First-principles data

Experiment gives SiC (6H, P63mc) a linear thermal expansion coefficient of 4.3 10⁻⁶/K (in the basal plane) and a heat capacity of 27 J/(mol K) (300 K). Experiment gives SiC (hexagonal, P63mc) a linear thermal expansion coefficient of 4.7 10⁻⁶/K (mean value, temperature range unclear). Experiment gives SiC (phase not stated) a Grüneisen parameter of 0.76 (300 K). Experiment gives SiC (α, P63mc) a linear thermal expansion coefficient of 4.7 10⁻⁶/K (along c). wurtzite SiC (from an initial WZ structure) was studied in GGA-PBEsol, where its lowest zone-center optical phonon frequency (negative if imaginary) equals 253.4 cm^-1, its directionally averaged linear coefficient of thermal expansion (CTE) at 300 K equals 2.271 10⁻⁶/K, its in-plane (⊥ c) coefficient of linear thermal expansion at 300 K equals 2.229 10⁻⁶/K, its linear thermal expansivity along c at 300 K equals 2.354 10⁻⁶/K, its heat-capacity-weighted average of the mode Grüneisen parameters at 300 K equals 0.691 and its isobaric heat capacity C<sub>p</sub> at T = 300 K equals 27.34 J/(mol K).